First-principles data

compound & symmetry & case & functional & remark & result & experimental value \\
\hline
Ti$_4$PdCu & Cmmm, no. 65 & - & r²SCAN & - & number of 3d electrons per titanium atom in filled states 2.9; normalized first moment of the occupied Ti 3d projected density of states about E$_F$ -1.40 eV; number of 4d electrons per palladium atom in filled states 9.3; normalized first moment of the occupied Pd 4d projected density of states about E$_F$ -3.90 eV; number of 3d electrons per copper atom in filled states 9.7; normalized first moment of the occupied Cu 3d projected density of states about E$_F$ -3.31 eV & - \\
LaCeOs$_2$P$_2$O$_2$ & P4mm, no. 99 & - & r²SCAN & - & orbital-resolved DOS at E$_F$ for La 5d (eV⁻¹ per La atom) 0.11; orbital-resolved DOS at E$_F$ for La 4f (eV⁻¹ per La atom) 0.031; orbital-resolved DOS at E$_F$ for Ce 5d (eV⁻¹ per Ce atom) 0.11; orbital-resolved DOS at E$_F$ for Ce 4f (eV⁻¹ per Ce atom) 2.68; orbital-resolved DOS at E$_F$ for Os 5d (eV⁻¹ per Os atom) 0.47; orbital-resolved DOS at E$_F$ for P 3p (eV⁻¹ per P atom) 0.12 & - \\
PtInF6 & P-1 & - & r²SCAN & - & ω$_{max}$ 607 1/cm; highest LO phonon frequency at Γ 607 1/cm; arithmetic mean of the phonon frequencies 267 1/cm; Debye temperature θ$_D$ from the average phonon frequency 513 K; max. phononic bandgap width 54 1/cm; zero-point energy 49.7 meV per atom & - \\
CaCu$_4$P$_2$ & R-3m, no. 166 & - & r²SCAN & without LO-TO splitting & highest phonon wavenumber at q = 0 (without LO–TO splitting) 290 1/cm & - \\
TiNbSn & Cmcm, no. 63 & - & r²SCAN & - & Ti-projected spin moment magnitude from a calculation with spin-orbit coupling 0.48 Bohr magnetons & - \\
NaPbCl$_3$ & Pm, no. 6 & - & PBEsol & doubtful & directional harmonic mean hole mass ⟨1/m$_h$*⟩⁻¹ 1.455 mₑ & - \\
Cs6Au2OBr2 & C2/m & - & r²SCAN+rVV10 & - & number of 4p electrons per bromine atom in filled states 5.8; mean energy of the filled bromine 4p states measured from the valence band edge -2.85 eV & - \\
Ac$_6$N$_5$F & C2/m, no. 12 & (10-1) face & RPBE & - & DFT-RPBE adsorption energy E$_{ad}$ of molecularly adsorbed N$_2$ -0.20 eV & - \\
Na$_2$TlMnCl$_8$ & P-1, no. 2 & - & r²SCAN+U+rVV10 & - & calculated band gap 1.21 eV & - \\
AgGa$_5$Al$_4$ & C2/m, no. 12 & - & r²SCAN & - & average volume per atom 18.2 Å³ per atom & - \\
Pd$_4$Si & Cmmm, no. 65 & neutral Si-site vacancy (V$_{\mathrm{Si}}$), silicon chemical potential at its upper limit & r²SCAN & - & energy of formation 3.52 eV & - \\
NbCl$_4$ & C2/m, no. 12 & - & r²SCAN + spin-orbit coupling & The undoped crystal's own electrons and holes change the coefficient by 10 μV/K or more up to 10¹⁹ per cm³ at 900 K, and the second set's often at heavier doping and lower temperature too. Those values, of which some even have their sign reversed, hang on the gap, and on giving electrons and holes the same relaxation time. r2SCAN usually makes a gap too narrow. HSE06 gives these bands a gap of 2.02 eV; The holes are so heavy that they may hop rather than move in bands, which the calculation assumes & undoped Seebeck coefficient along the best-conducting direction at 900 K -757 μV K⁻¹; thermopower S at 900 K (undoped, direction of second-highest electrical conductivity) -633 μV K⁻¹; zero-doping Seebeck coefficient at 900 K in the third most conductive principal direction -727 μV K⁻¹ & - \\
AgCdInF$_6$ & P4$_2$nm, no. 102 & - & r²SCAN & - & r²SCAN bandgap excluding SOC 1.48 eV & - \\
Y$_4$Pd$_2$In$_5$ & P2/m, no. 10 & - & r²SCAN & - & ⟨q$_{Bader}$⟩(Y) 1.60 e; ⟨q$_{Bader}$⟩(Pd) -1.44 e; ⟨q$_{Bader}$⟩(In) -0.71 e & - \\
B2 ThTe(110)/monoclinic BiS$_2$(110) interface & - & - & r²SCAN+rVV10 & - & shortest distance across the interface 2.69 Å & - \\
BaCaRu2Si2 & P4mm & - & r²SCAN & - & mean Bader atomic volume of barium 32.0 Å3; mean Bader atomic volume of calcium 17.7 Å3; mean Bader atomic volume of ruthenium 20.7 Å3; mean Bader atomic volume of silicon 24.7 Å3 & - \\
NiHfCl6 & P-31c & - & r²SCAN+U+rVV10 & - & Ni-projected spin moment magnitude from a calculation with spin-orbit coupling 1.67 Bohr magnetons & - \\
Sr$_3$Hf$_3$Sb$_2$P$_4$ & P-1, no. 2 & - & MS0 & - & DOS within ~0.4 eV of E$_F$ 0.179 states/eV per atom & - \\
AgAl2Te3I & Cm & - & r²SCAN+rVV10 & - & energy separation between the two highest valence bands 0.52 eV & - \\
HfRh$_4$Zn$_2$Si & P4/mmm, no. 123 & (001) face, terminated by half a plane of ZnSi over 2 Rh & r²SCAN & - & Δz of surface Zn (positive away from the slab center) -0.04 Å; Δz of surface Si (positive away from the slab center) -0.62 Å & - \\
Na2NpO2Br4 & C2/m & - & r²SCAN+rVV10 & - & E$_{form}$ -1.95 eV atom⁻¹ & - \\
Na$_2$ZnSn$_2$S$_6$ & Fdd2, no. 43 & - & r²SCAN+rVV10 & - & E above hull 45 meV per atom; cohesive energy E$_c$ 3.52 eV atom⁻¹; density 3.26 g/cm³; spin-orbit-corrected formation energy per atom -0.846 eV atom⁻¹ & density = 3.239 g/cm³ (orthorhombic, calculated from X-ray cell) \\
Sc3RhS6 & R-3 & - & HSE06 & - & optical dielectric constant 8.87; refraction index 2.98; birefringence δ 0.181; optical reflectivity at photon energies below E$_g$ 0.247; high-frequency polarizability α$_∞$ 34.2 Å³ per formula unit & - \\
MgPTe$_3$ & C2/m, no. 12 & - & r²SCAN+rVV10 & - & E$_{form}$ -0.38 eV atom⁻¹ & - \\